Simulation summary

Q: What does r²SCAN+SOC give for electrons in TlC3H2S (P-1)?
A: The highest power factor over relaxation time (with a coefficient of at least 100 microvolt per K, 300 K) is 9.9 ×10¹⁰ W/(m K² s).

Task: estimate the r²SCAN result for MgZnO2 (Pmc21) (at 600 K).
Answer: lattice thermal conductivity 15 W/(m K), isotopically pure lattice thermal conductivity 15 W/(m K), lattice thermal conductivity in 100 nm grains 9.4 W/(m K), lattice thermal diffusivity 4.5 mm²/s, isochoric heat capacity 3.26 MJ/(m³ K) and heat capacity weighted anharmonic linewidth percent of frequency 2.0

Q: What does r²SCAN give for Na2BiSbS4 (P2/m)?
A: The nearest neighbours (Sb–S) is 2.78 Å, the nearest neighbours (Bi–S) is 2.83 Å and the nearest neighbours (Na–S) is 2.89 Å.

Q: What does r²SCAN give for CuGa (C2/m)?
A: The resistivity times mean free path along worst axis is 11.4 ×10⁻¹⁶ Ω m².

Task: estimate the HSE result for the (100) face of NaAu(CN3S2)2·3H2O (P-1) (top layer HO (out of NSHO2), then 2 H (out of N2H2), 2 N (out of N2H2), NSO (out of NSHO2) and N, from the bulk band edges).
Answer: surface electron affinity 3.25 eV

Task: estimate the r²SCAN+rVV10 result for Fd-3m YRh2(110) on Pm-3m YMg(110).
Answer: work of separation 3.36 J/m², shortest distance across 2.45 Å and contact potential 0.408 eV

Task: estimate the a learned potential, on slabs that it relaxed and DFT didn't result for BaZn(SeO3)2 (P21/c).
Answer: mean surface energy of the equilibrium shape, from slabs that a learned potential relaxed and DFT didn't 0.39 J/m², share of the equilibrium shape on its main form of face, from slabs that a learned potential relaxed and DFT didn't 51 %, flatness of the equilibrium shape, from slabs that a learned potential relaxed and DFT didn't 1.04, elongation of the equilibrium shape, from slabs that a learned potential relaxed and DFT didn't 1.7 and sphericity of the equilibrium shape, from slabs that a learned potential relaxed and DFT didn't 0.846

Task: estimate the r²SCAN result for PdIn2 (I4/mcm).
Answer: volume 20.5 Å³/atom

Q: What does r²SCAN give for Pd2MnGa (I4/mmm)?
A: The formation energy is -0.59 eV/atom.
As measured, Pd2MnGa (L21, Fm-3m) has a formation enthalpy of -218 kJ/mol.

Task: estimate the r²SCAN result for CaAg4In2Ga (R-3m).
Answer: formation energy -0.12 eV/atom

Q: What does HSE give for a tin–vacancy defect pair (SnGe–VGe) in zinc-blende SiGe (F-43m) (modeled as an ordered alloy) (remark: Sn_Ge–v_Ge(0) can rearrange into a lower defect; Sn_Ge(0) can rearrange into a lower defect; v_Ge(0) can rearrange into a lower defect)?
A: The binding energy (positive if they attract) (Fermi level at the valence band's top) is 0.41 eV and the binding energy (positive if they attract) (between neutral defects) is 0.41 eV.

Q: What does r²SCAN give for Cu2Zn8Al (C2/m)?
A: The states at the Fermi level per eV per atom of its element (Cu 3d) is 0.074, the states at the Fermi level per eV per atom of its element (Zn 3d) is 0.009 and the states at the Fermi level per eV per atom of its element (Al 3p) is 0.31.

Task: estimate the Meep, on r²SCAN result for Os2IrAl4 (I4/mmm).
Answer: wire-grid extinction ratio at 365 nm 36.3 dB and wire-grid transmittance at 365 nm 62 %

Q: What does r²SCAN+rVV10 give for CsTbZnS3 (Cmcm)?
A: The hole mass (along a) is 0.36 m_e, the hole mass (along c) is 3.2 m_e and the hole mass (along b) is 6.2 m_e.

Task: estimate the GGA-PBEsol result for In2PdNi (P4/mmm) (sheared by +6.75% between the [001] and [100] axes).
Answer: lowest optical phonon at the zone centre (negative if imaginary) 41.53 cm⁻¹

Task: estimate the r²SCAN+rVV10 with HSE06 band edges result for zirconium incorporated on the bismuth sublattice (ZrBi) in orthorhombic bismuth(III) selenide (Pnma) (growth environment most conducive to this defect, lattice site 4c (0.01, 0.25, 0.17)).
Answer: formation energy with Fermi level at valence band top (charge +1) -0.46 eV and formation energy with Fermi level at valence band top (charge 0) 1.07 eV